{"compound": "P2Se6Zr", "space_group": "R3", "method": "r2SCAN+rVV10", "calculated minimum direct band gap [eV]": 1.82}
{"compound": "F6PuRb", "space_group": "R-3", "method": "HSE06", "calculated minimum direct band gap [eV]": 3.78}